r2SCAN gives monoclinic YZnPO in #12 a cell volume of 262.6 Å³ and a number of atoms in the cell of 16.

optB88-vdW gives rhombohedral yttrium telluride (Y4Te3) in #166 a unit cell volume (hexagonal axes) of 642.8 Å³ and a number of formula units Z of 3.

EAM (force field) gives tetragonal intermetallic TaMo6 in #139 a unit cell volume (14 atoms) of 222.6 Å³ and a volume per atom of 15.90 Å³.

LDA gives tetragonal BaCaAsF in #129 a cell volume of 199.3 Å³, a number of formula units Z of 2 and a volume per atom of 24.92 Å³.